{"compound": "marcasite-type RuN2", "system": "single manganese impurity atom", "method": "r²SCAN", "heat of solution of Mn [eV]": -1.15, "heat of solution of Mn at saturation [eV]": 0.02, "change of volume by one atom of Mn [Å³]": -1.0}
{"compound": "kesterite-type SnMgCu2Se4", "method": "r²SCAN", "hole mass (in the ab plane) [m_e]": 0.92, "hole mass (along c) [m_e]": 0.90}
{"compound": "Ba2TeS", "space_group": "No. 194", "system": "temperature: 600 K", "method": "r2SCAN+rVV10", "lattice thermal conductivity (a) [W/(m K)]": 1.3, "lattice thermal conductivity (b) [W/(m K)]": 1.3, "lattice thermal conductivity (c) [W/(m K)]": 1.4}
{"compound": "Rh4TiCa2As3", "space_group": "No. 115", "method": "r²SCAN", "quadrupole coupling size (Ti) [MHz]": 4.27, "highest NQR line (Ti) [MHz]": 0.915}
{"compound": "La2Te2S", "space_group": "No. 36", "system": "n-type carriers", "method": "HSE06 + SOC", "Seebeck coefficient at 900 K (doping 1e+18 per cm³) [μV/K]": -563, "Seebeck coefficient at 900 K (doping 1e+19 per cm³) [μV/K]": -366, "Seebeck coefficient at 900 K (doping 1e+20 per cm³) [μV/K]": -181, "Seebeck coefficient at 900 K (doping 1e+21 per cm³) [μV/K]": -51}
{"compound": "CrH2F2", "space_group": "C2/m", "method": "r2SCAN + SOC", "orbital moments (spins along [−0.73 0 1], Cr) [μB]": -0.033}
{"compound": "Y2AgCuO4", "space_group": "P-6m2", "method": "r²SCAN", "static permittivity": 10.1}
{"compound": "(001) BiLaBa surface", "space_group": "No. 139", "method": "r²SCAN", "surface energy [J/m2]": 0.26}
{"compound": "PbSc3", "space_group": "No. 194", "method": "r2SCAN+rVV10", "energy of formation [eV/atom]": -0.36}
{"compound": "DyPt3B", "space_group": "P4mm", "method": "r²SCAN", "absorption of a small sphere in water (400 to 700 nm) [μm²/μm³]": 12, "absorption of a small sphere in water (700 to 1350 nm) [μm²/μm³]": 3.0}
{"compound": "V3NbO10", "space_group": "No. 115", "method": "r2SCAN+rVV10", "remark": "has imaginary modes", "most imaginary phonon frequency [cm-1]": -157, "highest phonon frequency [cm-1]": 1068, "highest longitudinal phonon frequency at gamma [cm-1]": 1041}
{"compound": "(111) K2PtCl6-type TiK2Cl6 surface", "system": "11.2 Å slab", "method": "TM", "remark": "doubtful: it includes the strain energy of another functional's geometry", "surface energy [J/m2]": 0.10}
{"compound": "Cs2AuMnBr6", "space_group": "I4/mmm", "system": "(100) surface, 3.9 Å film", "method": "r²SCAN", "largest spin moment on one atom [μB]": 3.905}
{"compound": "Ga3ZnBa2", "space_group": "No. 8", "method": "r²SCAN", "reflectance (450 nm) [%]": 57, "reflectance (550 nm) [%]": 54, "reflectance (633 nm) [%]": 54, "reflectance (650 nm) [%]": 54}
{"compound": "RhAg3Br2F6", "space_group": "No. 12", "method": "r²SCAN", "states at the Fermi level per eV per atom of its element (Ag 4d)": 0.39, "states at the Fermi level per eV per atom of its element (Rh 4d)": 1.14, "states at the Fermi level per eV per atom of its element (Br 4p)": 0.52, "states at the Fermi level per eV per atom of its element (F 2p)": 0.15}
{"compound": "MnNbO3", "space_group": "P-1", "method": "r2SCAN+U", "rms displacement along one axis at 0 K (Mn) [Å]": 0.044, "rms displacement along one axis at 0 K (Nb) [Å]": 0.032, "rms displacement along one axis at 0 K (O) [Å]": 0.055}
{"compound": "TiPoO4", "space_group": "No. 52", "method": "r2SCANh", "calculated least direct gap [eV]": 3.72, "calculated band gap with spin-orbit coupling [eV]": 3.03, "density [g/cm³]": 7.34, "energy above competing phases [meV/atom]": 29}
{"compound": "NpTl2O2F4", "space_group": "No. 12", "method": "r²SCAN", "energy above hull [meV/atom]": 0.0, "cohesive energy [eV/atom]": 4.68, "density [g/cm³]": 7.81, "formation energy with spin-orbit coupling [eV/atom]": -2.681}
{"compound": "Zn2FeRh3O8", "space_group": "R-3m", "system": "at 300 K", "method": "r2SCAN+U", "frequency below which heat is carried (50%) [cm-1]": 66, "frequency below which heat is carried (90%) [cm-1]": 183}
{"compound": "film of cubic CdSe(110) on cubic NbRuSb(110)", "method": "r2SCAN+rVV10 with HSE06 band edges", "valence offset (film less substrate) [eV]": -1.38, "conduction offset (film less substrate) [eV]": -0.985}
{"compound": "Fe8MoHf3", "space_group": "No. 160", "method": "r²SCAN", "states at Fermi level with spin-orbit coupling [per eV per atom]": 0.57}
{"compound": "Be2Ge2As3P", "space_group": "No. 5", "method": "r²SCAN", "remark": "signs depend on the cell's orientation", "piezoelectric strain coefficient (d34) [pC/N]": -1.4, "piezoelectric strain coefficient (d36) [pC/N]": -1.1}
{"compound": "double perovskite OsInSr2O6", "method": "r²SCAN", "net moment [μB/atom]": 0.00}
{"compound": "Zn4IrRh3", "space_group": "No. 123", "method": "r²SCAN", "shear modulus [GPa]": 87.2, "Young's modulus [GPa]": 229, "Poisson ratio": 0.31, "density [g/cm³]": 11.8, "hydrostatic bulk modulus [GPa]": 204, "universal anisotropy index": 0.72}